We ran r²SCAN on CrMo2Zr2C5 in R3m, rhombohedral (-2% [0001] uniaxial strain) and found that its spin polarisation near the Fermi level is -1.20 %, its largest spin moment on one atom is 2.162 μB, its energy relative to the unstrained cell is 5.622 meV/atom and its uniaxial stress, positive in tension is -8.225 GPa.

We ran r²SCAN on V_{O}^0 in InIr2O6 in P-31m, trigonal (supercell size: 27 atoms) and found that its spin polarisation near the Fermi level is -20.26 %.

When Ti2MoNbO8 in C222, orthorhombic (biaxially strained by -4.5% in the (001) plane, cell otherwise fixed) is calculated with r²SCAN, the spin polarisation near the Fermi level is 68.21 %, the largest spin moment on one atom is 2.041 μB, the energy relative to the unstrained cell is 65.37 meV/atom and the mean in-plane stress, positive in tension is -19.71 GPa.

We ran GGA-PBEsol on VNaCs2I6 in P-3m1, trigonal and found that its spin polarisation near the Fermi level is 100 %, its largest spin moment on one atom is 1.930 μB, its shear modulus (Hill average) is 4.29 GPa, its Young's modulus (Hill average) is 11.17 GPa, its elastic constant C11 is 26.26 GPa and its elastic constant C12 is 9.35 GPa.

When Zn2CoY3 in P4/mmm, tetragonal is calculated with GGA-PBEsol, the spin polarisation near the Fermi level is -11.32 % and the largest spin moment on one atom is 0.732 μB.

We ran HSE on the (110) surface of Co2Pt2NiAl in P4mm (3.8 Å film) (remark: doubtful) and found that its spin polarisation near the Fermi level is -1.46 %.

When MnCu4Cd5 in P4/mmm is calculated with GGA-PBEsol (remark: doubtful), the spin polarisation near the Fermi level is -23.77 %, the magnetocrystalline anisotropy (positive for an easy axis) is 0.017 meV/atom and the magnetocrystalline anisotropy per volume (positive for an easy axis) is 0.177 MJ/m³.

When V_{Mn}^0 (7-fold site) in manganese monoselenide (MnSe) in R-3m, rhombohedral (supercell size: 24 atoms) is calculated with MS1 (remark: not the ground state), the spin polarisation near the Fermi level is 27.42 %, the net spin moment of the cell is 49.85 μB and the largest spin moment on one atom is 4.279 μB.

When the (010) surface of Sc6IrCo5 in Cmmm (13.1 Å film) is calculated with HSE (remark: doubtful), the spin polarisation near the Fermi level is 19.24 %.

When NiCaO3 in Pm-3m, cubic is calculated with GGA-PBEsol, the spin polarisation near the Fermi level is -64.27 %.

We ran HSE on the (110) facet of InFeZr2 in P4/mmm, tetragonal (film thickness 4.4 Å) and found that its spin polarisation near the Fermi level is 17.55 %.